DFT results

| crystal | symmetry | system | functional | remark | result |
|---|---|---|---|---|---|
| trigonal MnTi₂S₆ | No. 164 | - | r²SCAN+rVV10 | - | manganese 3d occupation number per atom 5.2; band center ε_3d − E_VBM of occupied Mn states -3.69 eV; titanium 3d occupation number per atom 2.6; sulfur 3p occupation number per atom 4.5; band center ε_3p − E_VBM of occupied S states -3.11 eV |
| orthorhombic ordered In₀.₈Ga₀.₂Te₀.₈Se₀.₂ (1 0 0) | No. 44 | film 8.5 angstroms in thickness | HSE06 hybrid DFT | - | theoretical band gap E_g 0.0 eV |
| orthorhombic BaAg₂SnSe₄ | No. 23 | at a temperature of 300 K | r²SCAN+rVV10 | - | 50% thermal conductivity accumulation frequency at 100 nm grain size 26 cm^-1; 90% thermal conductivity accumulation frequency at 100 nm grain size 90 cm^-1 |
| Nb2Al3 | Fdd2 | - | r2SCAN meta-GGA | - | Re ε_r at 633 nm wavelength 5.8; ε″(633 nm) 18 |
| monoclinic SrCoNbO₅ | No. 15 | - | r²SCAN+U | - | energy above the ground-state hull 82 meV atom⁻¹; density 4.88 g/cm³ |
| AlP/In₀.₁₈₇₅Al₀.₃₇₅Ga₀.₄₃₇₅P heterostructure on a (001) AlP substrate | - | - | HSE06 + spin-orbit coupling | - | barrier height for electrons going from the first layer to the second layer 0.313 eV; barrier height for holes going from the first layer to the second layer -0.449 eV; theoretical energy gap of the first layer 2.250 eV; theoretical energy gap of the second layer 2.114 eV |
| orthorhombic Tb₂SnS₅ | No. 55 | at a temperature of 300 K | r2SCAN meta-GGA | - | single-grain lattice thermal conductivity κ_l (a axis, 100 nm grain) 1.8 W m⁻¹ K⁻¹; b-axis κ_ph within one 100 nm crystallite 2.3 W m⁻¹ K⁻¹; single-grain lattice thermal conductivity κ_l (c axis, 100 nm grain) 3.4 W m⁻¹ K⁻¹ |
| orthorhombic CaRuCu | No. 74 | - | r2SCAN meta-GGA | metallic, and in good metals electrons carry most of the heat | B/G 2.36; longitudinal speed of sound 5.10 km/s; transverse speed of sound 2.66 km/s; average sound speed v_avg 2.97 km/s; Debye temperature (Θ_D) 343 K; minimum lattice thermal conductivity κ_min 0.87 W m⁻¹ K⁻¹ |
| DyFeO3 | Pnma | - | r²SCAN+U and HSE06 | - | frequency of the strongest IR mode 319 cm^-1; absolute infrared intensity of the most intense band 963 km/mol; summed IR intensity ΣI_IR 4948 km/mol; highest polar longitudinal optical phonon frequency 666 cm^-1 |
| Si2(CN2)N2 | Aea2 | holes | r²SCAN + spin-orbit coupling | - | 900 K Seebeck coefficient when doped to 1e+18 carriers per cubic centimeter 857 uV/K; 900 K Seebeck coefficient when doped to 1e+19 carriers per cubic centimeter 658 uV/K; 900 K Seebeck coefficient when doped to 1e+20 carriers per cubic centimeter 460 uV/K; 900 K Seebeck coefficient when doped to 1e+21 carriers per cubic centimeter 264 uV/K |
| LaNbO₄(010) [C2/c]/TiO₂(101) [I4₁/amd] stack | - | - | r²SCAN+rVV10 | - | work of separation per unit area 1.17 J m-2; closest atomic contact across the interface 1.99 angstrom; interface dipole -1.01 eV |
| monoclinic Mg₃Pd₆Pt | No. 11 | - | r2SCAN meta-GGA | - | DOS(E_F) 0.50 per eV per atom |
| orthorhombic La₃Cu₄P₄ | No. 71 | - | HISS | - | average DOS within approximately ±0.4 eV of the Fermi level 0.281 states/eV per atom |
| Mg2HgZnSb4 | Pc | - | r2SCAN meta-GGA | - | formation enthalpy -0.2 eV atom⁻¹ |
| tetragonal La₃Ge₆N₁₁ | No. 100 | - | r2SCAN meta-GGA | - | La root mean square displacement (1D RMSD) at 298 K 0.075 angstrom; Ge root mean square displacement (1D RMSD) at 298 K 0.059 angstrom; N root mean square displacement (1D RMSD) at 298 K 0.086 angstrom |
| orthorhombic IrPdSn₂ | No. 26 | - | r2SCAN meta-GGA | - | shear modulus μ 47.4 GPa; elastic modulus (E) 125 GPa; Poisson's ratio ν 0.32; density 11.5 g/cm³; bulk modulus 101 GPa; universal anisotropy index A^U 2.0 |